Computed values

With HSE06, we obtain for Sc1 Te2 (No. 12) (remark: without spin-orbit coupling) a calculated bandgap of 0.1 eV.
With HSE06, we obtain for C$_{36}$H$_{30}$As$_2$N$_2$O$_4$Pd (No. 2) a calculated bandgap of 3.8 eV.